Simulation summary

BaCaSi (space group No. 186) by r2SCAN+rVV10 → incompressibility 30 GPa